{"compound": "Ba2Al3O6F", "space_group": "P-1", "method": "DFT-r2SCAN", "⟨q_Bader⟩(Ba) [e]": 1.65, "⟨q_Bader⟩(Al) [e]": 2.56, "⟨q_Bader⟩(O) [e]": -1.69, "⟨q_Bader⟩(F) [e]": -0.85}
{"compound": "Sc4SiTe3", "space_group": "I4/mmm", "method": "DFT-r2SCAN", "⟨q_Bader⟩(Sc) [e]": 1.55, "⟨q_Bader⟩(Si) [e]": -1.98, "⟨q_Bader⟩(Te) [e]": -1.41}
{"compound": "calcium gold germanide (Ca₂Au₃Ge)", "space_group": "Pmm2, No. 25", "method": "DFT-r2SCAN", "⟨q_Bader⟩(Ca) [e]": 1.45, "⟨q_Bader⟩(Au) [e]": -0.88, "⟨q_Bader⟩(Ge) [e]": -0.26}
{"compound": "C16H19BrO3S", "space_group": "P-1", "method": "r2SCAN+rVV10", "⟨q_Bader⟩(C) [e]": 0.04, "⟨q_Bader⟩(H) [e]": 0.03, "⟨q_Bader⟩(O) [e]": -1.30, "⟨q_Bader⟩(S) [e]": 2.64, "⟨q_Bader⟩(Br) [e]": -0.09}
{"compound": "yttrium bismuth sulfide (Y₂BiS)", "space_group": "R3̄m, No. 166", "method": "r2SCAN+rVV10", "⟨q_Bader⟩(Y) [e]": 1.70, "⟨q_Bader⟩(Bi) [e]": -1.69, "⟨q_Bader⟩(S) [e]": -1.71}
{"compound": "Pd₂Pt₅Sn intermetallic", "space_group": "Pbam, No. 55", "method": "DFT-r2SCAN", "⟨q_Bader⟩(Pd) [e]": 0.01, "⟨q_Bader⟩(Pt) [e]": -0.24, "⟨q_Bader⟩(Sn) [e]": 1.17}
{"compound": "BaTeO₄ (barium tellurate)", "space_group": "P2₁/c, No. 14", "method": "DFT-r2SCAN", "⟨q_Bader⟩(Ba) [e]": 1.68, "⟨q_Bader⟩(Te) [e]": 3.37, "⟨q_Bader⟩(O) [e]": -1.26}
{"compound": "Y₂Pt₂Ga intermetallic", "space_group": "C2/c, No. 15", "method": "DFT-r2SCAN", "⟨q_Bader⟩(Y) [e]": 1.71, "⟨q_Bader⟩(Pt) [e]": -1.61, "⟨q_Bader⟩(Ga) [e]": -0.20}
{"compound": "K4PdPu3O12", "space_group": "Im-3m", "method": "r2SCAN+U", "⟨q_Bader⟩(K) [e]": 0.86, "⟨q_Bader⟩(Pd) [e]": 1.16, "⟨q_Bader⟩(Pu) [e]": 2.66, "⟨q_Bader⟩(O) [e]": -1.05}
{"compound": "C₈H₁₄INO₂Si", "space_group": "P2₁, No. 4", "method": "r2SCAN+rVV10", "⟨q_Bader⟩(N) [e]": -1.30, "⟨q_Bader⟩(H) [e]": 0.07, "⟨q_Bader⟩(Si) [e]": 2.95, "⟨q_Bader⟩(C) [e]": 0.09, "⟨q_Bader⟩(O) [e]": -1.28, "⟨q_Bader⟩(I) [e]": -0.73}
{"compound": "Ti₂Co intermetallic", "space_group": "Fd3̄m, No. 227", "method": "DFT-r2SCAN", "⟨q_Bader⟩(Ti) [e]": 0.97, "⟨q_Bader⟩(Co) [e]": -1.95}
{"compound": "HgAgGe₂O₆", "space_group": "C2/c, No. 15", "method": "DFT-r2SCAN", "⟨q_Bader⟩(Ag) [e]": 1.10, "⟨q_Bader⟩(Hg) [e]": 1.10, "⟨q_Bader⟩(Ge) [e]": 2.47, "⟨q_Bader⟩(O) [e]": -1.19}
{"compound": "MnZn₂SbO₆", "space_group": "P1, No. 1", "method": "r2SCAN+U", "⟨q_Bader⟩(Zn) [e]": 1.36, "⟨q_Bader⟩(Mn) [e]": 1.88, "⟨q_Bader⟩(Sb) [e]": 3.05, "⟨q_Bader⟩(O) [e]": -1.28}
{"compound": "SrB₄S₇", "space_group": "Pmn2₁, No. 31", "method": "DFT-r2SCAN", "⟨q_Bader⟩(Sr) [e]": 1.60, "⟨q_Bader⟩(B) [e]": 1.62, "⟨q_Bader⟩(S) [e]": -1.16}
{"compound": "C₁₃H₁₄N₄S", "space_group": "Pc, No. 7", "method": "r2SCAN+rVV10", "⟨q_Bader⟩(C) [e]": 0.27, "⟨q_Bader⟩(H) [e]": 0.13, "⟨q_Bader⟩(N) [e]": -1.31, "⟨q_Bader⟩(S) [e]": -0.12}
{"compound": "Hf5MoRu4", "space_group": "P4/mmm", "method": "DFT-r2SCAN", "⟨q_Bader⟩(Hf) [e]": 1.47, "⟨q_Bader⟩(Mo) [e]": -1.08, "⟨q_Bader⟩(Ru) [e]": -1.57}